Task: estimate the r²SCAN+rVV10 result for BiIn2GaS6 in P21/m.
Answer: calculated least direct gap slope with log volume -0.23 eV and hydrostatic bulk modulus 41.4 GPa

Q: What does DFT-r2SCAN give for SnTiAg₂S₄ in Pmn2₁?
A: The calculated least direct gap slope with log volume is -1.76 eV and the hydrostatic bulk modulus is 36.6 GPa.

Q: What does r²SCAN+rVV10 give for SnGeS₂ in P2₁/m?
A: The calculated least direct gap slope with log volume is 6.71 eV and the hydrostatic bulk modulus is 27.5 GPa.

Task: estimate the DFT-r2SCAN result for CsCO in I4/mmm.
Answer: calculated least direct gap slope with log volume -5.96 eV and hydrostatic bulk modulus 29.5 GPa

Task: estimate the r²SCAN+rVV10 result for K2HgSnSe4 in I-42m.
Answer: calculated least direct gap slope with log volume -1.14 eV and hydrostatic bulk modulus 25.5 GPa

Q: What does DFT-r2SCAN give for hexacyanocobaltic acid in P3̄1m?
A: The calculated least direct gap slope with log volume is -3.14 eV and the hydrostatic bulk modulus is 39.5 GPa.

Task: estimate the r²SCAN+rVV10 result for In4Se3 in Pnnm.
Answer: calculated least direct gap slope with log volume 1.58 eV and hydrostatic bulk modulus 32.8 GPa

Q: What does DFT-r2SCAN give for AgRuF5 in C2/c?
A: The calculated least direct gap slope with log volume is 0.13 eV, the log moment slope with log volume is 0.17 and the hydrostatic bulk modulus is 12.3 GPa.